DFT results

Compound & Symmetry & Case & Functional & Remark & Result \\
\hline
BiInO$_3$ & Pcca & electrons in the conduction band & r2SCAN+SOC & - & Seebeck coefficient at 300 K (doping 1e+18 per cm³) -357 μV/K; Seebeck coefficient at 300 K (doping 1e+19 per cm³) -172 μV/K; Seebeck coefficient at 300 K (doping 1e+20 per cm³) -49 μV/K \\
terbium tantalate & #15 & $\mathrm{Ta_{i}}$ & r2SCAN with HSE06 band edges & further charges may be stable & unpaired electrons (charge +5) 0.00; unpaired electrons (charge +3) 0.00; unpaired electrons (charge +2) 1; unpaired electrons (charge +1) 0.00; unpaired electrons (charge 0) 1; unpaired electrons (charge -1) 0.00 \\
NaInSe$_2$ & R$\bar{3}$m & p-type carriers & r2SCAN+SOC & - & Seebeck coefficient at 900 K (doping 1e+18 per cm³) 798 μV/K; Seebeck coefficient at 900 K (doping 1e+19 per cm³) 604 μV/K; Seebeck coefficient at 900 K (doping 1e+20 per cm³) 407 μV/K; Seebeck coefficient at 900 K (doping 1e+21 per cm³) 214 μV/K \\
Ca$_3$Mg$_2$Cu$_2$As$_4$ & P$\bar{3}$m1 & at a temperature of 300 K & DFT (r2SCAN) & - & lattice thermal conductivity within one 100 nm grain (a) 3.6 W/(m K); lattice thermal conductivity within one 100 nm grain (b) 3.6 W/(m K); lattice thermal conductivity within one 100 nm grain (c) 1.5 W/(m K) \\